First-principles data

formula; space group; theory; remark; ΔE_mix vs. Pm-3m CsCl and Pm-3m CsBr [meV/atom]
Cs3BrCl2; P-3m1; r2SCAN; doubtful: it includes the strain energy of another functional's geometry; 6.545